DFT results

Compound  Symmetry  Theory  Density of states within about 0.2 eV of the Fermi level [states/eV per atom]  Mean Fermi velocity [10⁵ m/s]  Drude plasma energy (mean over directions) [eV]  Drude plasma energy (in the basal plane) [eV]  Drude plasma energy (along c) [eV]  Resistivity times mean free path, ρλ (mean over directions) [10⁻¹⁶ Ω m²]
rhombohedral AlNi  R3̄m, rhombohedral  r²SCAN  0.383  6.552  6.441  5.544  7.938  9.196